At the r²SCAN level, EuAuGe (Imm2) shows a ρλ product along the least favorable axis of 39.8 ×10⁻¹⁶ Ω m² and a transport spin polarization P_t of 10 %.
At the r²SCAN level, the thorium nickel silicide Th3Ni4Si4 (Immm) shows a ρλ product along the least favorable axis of 22.5 ×10⁻¹⁶ Ω m².
At the r²SCAN level, the Sc-Mg-Ir compound Sc3MgIr4 (R-3m) shows a ρλ product along the least favorable axis of 11.4 ×10⁻¹⁶ Ω m².
At the r²SCAN level, the Pd-Ag-Cd compound Pd2AgCd3 (P4/mmm) shows a ρλ product along the least favorable axis of 11.5 ×10⁻¹⁶ Ω m².
According to r²SCAN, the scandium iron boride ScFe4B4 (P42/n) has a ρλ product along the least favorable axis of 46.2 ×10⁻¹⁶ Ω m².
At the r²SCAN+rVV10 level, TaHS (P-3m1) shows a ρλ product along the least favorable axis of 409 ×10⁻¹⁶ Ω m².
At the r²SCAN level, Ti2Sc2Ge2N (I4/mmm) shows a ρλ product along the least favorable axis of 21.3 ×10⁻¹⁶ Ω m².
At the r²SCAN level, the Nb-Mo-Ir compound Nb3MoIr4 (Pmmm) shows a ρλ product along the least favorable axis of 9.91 ×10⁻¹⁶ Ω m².
At the r²SCAN level, the Y-Ni-Au-Al compound Y2NiAu3Al4 (P-4m2) shows a ρλ product along the least favorable axis of 19.9 ×10⁻¹⁶ Ω m².
At the r²SCAN level, Ag4In2Ga5 (Immm) shows a ρλ product along the least favorable axis of 15.8 ×10⁻¹⁶ Ω m².
At the r²SCAN level, the Sc-Al compound Sc5Al (P4/mmm) shows a ρλ product along the least favorable axis of 110 ×10⁻¹⁶ Ω m² and a transport spin polarization P_t of 35 %.
According to r²SCAN, Zn2InAl (R-3m) has a ρλ product along the least favorable axis of 15.5 ×10⁻¹⁶ Ω m².
At the r²SCAN+rVV10 level, La4RhIrSe2 (P2/m) shows a ρλ product along the least favorable axis of 20.8 ×10⁻¹⁶ Ω m².
According to r²SCAN+rVV10, the indium telluride In3Te (Imma) has a ρλ product along the least favorable axis of 23.5 ×10⁻¹⁶ Ω m².
According to r²SCAN, Zr4Fe2Ga5 (P2/m) has a ρλ product along the least favorable axis of 28.4 ×10⁻¹⁶ Ω m² and a transport spin polarization P_t of 16 %.
According to r²SCAN, the La-Fe-Ag compound La6FeAg2 (P21/c) has a ρλ product along the least favorable axis of 32.6 ×10⁻¹⁶ Ω m².
At the r²SCAN+rVV10 level, the yttrium hafnium antimonide Y5HfSb6 (C2/m) shows a ρλ product along the least favorable axis of 38.9 ×10⁻¹⁶ Ω m².
According to r²SCAN, Pr2MgNi2 (P4/mbm) has a ρλ product along the least favorable axis of 22.2 ×10⁻¹⁶ Ω m².
At the r²SCAN level, Zr2Fe (I4/mcm) shows a ρλ product along the least favorable axis of 13.1 ×10⁻¹⁶ Ω m² and a transport spin polarization P_t of -4 %.
According to r²SCAN, the Sc-Mg-Pd-Al compound ScMgPd2Al2 (P-3m1) has a ρλ product along the least favorable axis of 10.7 ×10⁻¹⁶ Ω m².
According to r²SCAN, the Ti-V-Ga compound Ti2V2Ga3 (Cmmm) has a ρλ product along the least favorable axis of 17.0 ×10⁻¹⁶ Ω m² and a transport spin polarization P_t of -6 %.
At the r²SCAN level, the Ca-Mg-Cu compound CaMg2Cu9 (P63/mmc) shows a ρλ product along the least favorable axis of 15.9 ×10⁻¹⁶ Ω m².
According to r²SCAN, CaAg2Au8 (C2/m) has a ρλ product along the least favorable axis of 16.9 ×10⁻¹⁶ Ω m².
At the r²SCAN+rVV10 level, the barium tin bromide Ba2SnBr (C2/m) shows a ρλ product along the least favorable axis of 910 ×10⁻¹⁶ Ω m².
According to r²SCAN, UVN2 (Pnma) has a ρλ product along the least favorable axis of 91.8 ×10⁻¹⁶ Ω m².
At the r²SCAN level, Ni4PtAl (C2/m) shows a ρλ product along the least favorable axis of 13.0 ×10⁻¹⁶ Ω m² and a transport spin polarization P_t of 54 %.
According to r²SCAN, Ca3Ga3Al (C2/m) has a ρλ product along the least favorable axis of 42.9 ×10⁻¹⁶ Ω m².
At the r²SCAN level, the La-Y-Pt-Sn compound LaYPt4Sn2 (P-6m2) shows a ρλ product along the least favorable axis of 26.0 ×10⁻¹⁶ Ω m².
At the r²SCAN level, La4ZnSi3 (Pmm2) shows a ρλ product along the least favorable axis of 557 ×10⁻¹⁶ Ω m².
At the r²SCAN level, the Ba-Ca-Mg compound BaCa2Mg (I4/mmm) shows a ρλ product along the least favorable axis of 28.8 ×10⁻¹⁶ Ω m².
According to r²SCAN, the Mg-Rh-Ga compound MgRhGa (P-6m2) has a ρλ product along the least favorable axis of 26.0 ×10⁻¹⁶ Ω m².
At the r²SCAN level, the nickel zinc silicide Ni12ZnSi3 (P4/mmm) shows a ρλ product along the least favorable axis of 28.8 ×10⁻¹⁶ Ω m² and a transport spin polarization P_t of 17 %.